Computed values

Q: What does r2SCAN meta-GGA give for MnS5Sr2Zr (space group Cmc21, orthorhombic)?
A: The mean Sr Bader volume is 18.7 Å3, the mean Mn Bader volume is 13.1 Å3, the mean Zr Bader volume is 12.7 Å3 and the mean S Bader volume is 29.4 Å3.

Q: What does r2SCAN meta-GGA give for BaRh2Zn5 (space group Immm, orthorhombic)?
A: The mean Ba Bader volume is 27.8 Å3, the mean Rh Bader volume is 22.3 Å3 and the mean Zn Bader volume is 17.6 Å3.

Task: estimate the r2SCAN meta-GGA result for Al5Ni (space group I4/mcm, tetragonal).
Answer: mean Ni Bader volume 27.6 Å3 and mean Al Bader volume 13.1 Å3

Q: What does r2SCAN meta-GGA give for Fe2S2Tl (space group Cmcm, orthorhombic)?
A: The mean Tl Bader volume is 27.7 Å3, the mean Fe Bader volume is 11.9 Å3 and the mean S Bader volume is 23.4 Å3.